DFT results

[HSE06] As1 Ca2 Na1 S4 Y2 (#12), carriers: holes: minimum effective mass of holes over all directions at the HSE06 level = 0.26 m_e, maximum effective mass of holes over all directions with the HSE06 hybrid functional = 2.30 m_e, assured hole DOS mass m_dh calculated with the HSE06 hybrid functional = 0.85 m_e, hole Fermi surface complexity factor (HSE06) = 1.7, assured hole Fermi surface complexity factor (HSE06) = 1.7, smallest HSE06 direct gap between the top two valence bands near the band edge = 0.79 eV